DFT results

Crystal  Symmetry  System  Theory  Result
CuAl2-type Ta2Ni  -  -  DFT (r2SCAN)  lowest q = 0 optical phonon frequency ν_opt (minus sign if imaginary) 77.20 cm^-1; isotropically averaged linear thermal expansion coefficient (TEC) at 300 K 6.250 ×10⁻⁶ K⁻¹; basal-plane linear expansion coefficient α⊥ at 300 K 5.767 ×10⁻⁶ K⁻¹; linear thermal expansion coefficient parallel to the c axis at 300 K 7.217 ×10⁻⁶ K⁻¹; mode-averaged Grüneisen parameter at T = 300 K 1.663; Cp at 300 K 73.26 J/(mol K)
monoclinic Cr4As3  #8  -  DFT (r2SCAN)  convex hull distance ΔE_hull 40 meV/atom; atomization energy per atom 3.53 eV per atom; density of states at the Fermi level 0.36 per eV per atom; γ_band 6.02 mJ/(mol K²); density 6.31 g/cm3
monoclinic Y2Pd9Sb3  #15  -  DFT (r2SCAN)  convex hull distance ΔE_hull 15 meV/atom; atomization energy per atom 4.50 eV per atom; density of states at the Fermi level 0.38 per eV per atom; γ_band 12.6 mJ/(mol K²); density 9.78 g/cm3; ΔHf (incl. SOC) -0.728 eV per atom
tetragonal SrNi2Sb2  #129  -  PBEsol+DMFT  γ 9.205 mJ/(mol K²)
PdSnAs  P21/c  -  DFT (r2SCAN)  convex hull distance ΔE_hull 13 meV/atom; atomization energy per atom 3.75 eV per atom; density of states at the Fermi level 0.17 per eV per atom; γ_band 1.20 mJ/(mol K²); density 8.11 g/cm3; ΔHf (incl. SOC) -0.340 eV per atom
tetragonal Zr2NbTe2  #139  -  PBEsol+DMFT  γ 6.250 mJ/(mol K²)
cubic MnPt7  #225  -  DFT (r2SCAN)  Cv(50 K) 81.6 J/(mol K); Cv(100 K) 151.2 J/(mol K); Cv(200 K) 184.8 J/(mol K); Cv(298 K) 192.8 J/(mol K); Cv(600 K) 197.6 J/(mol K); Cv(1000 K) 199.2 J/(mol K)
orthorhombic CaIrGe  #62  -  DFT (r2SCAN)  convex hull distance ΔE_hull 26 meV/atom; atomization energy per atom 5.09 eV per atom; density of states at the Fermi level 0.47 per eV per atom; γ_band 3.36 mJ/(mol K²); density 8.99 g/cm3; ΔHf (incl. SOC) -0.715 eV per atom
trigonal Ca2MgZn6  #164  -  DFT (r2SCAN)  convex hull distance ΔE_hull 79 meV/atom; atomization energy per atom 1.83 eV per atom; density of states at the Fermi level 0.39 per eV per atom; γ_band 8.28 mJ/(mol K²); density 4.69 g/cm3
Sc2Fe9Ga8  R-3m  -  DFT (r2SCAN)  convex hull distance ΔE_hull 3 meV/atom; atomization energy per atom 4.12 eV per atom; density of states at the Fermi level 0.40 per eV per atom; γ_band 17.9 mJ/(mol K²); density 7.07 g/cm3
Rh3CuGa2  P-3m1  -  PBEsol+DMFT  γ 7.818 mJ/(mol K²)
tetragonal Ti2V5Al  #123  double counting: fixed, bands: pbesol, kelvin: 600  PBEsol+DMFT at 600 K with a fixed double counting  magnetic-ion share of the DMFT DOS at the gap edge where that share is smaller (0 if gapless or if a wide band sets the gap) 0.00 %; electronic heat capacity coefficient by DMFT 40.8 mJ/(mol K²)